Compound, Symmetry, Method, Mean electron effective mass [m_e]
tetragonal BCu₂GaSe₄, #82, HSE, 0.15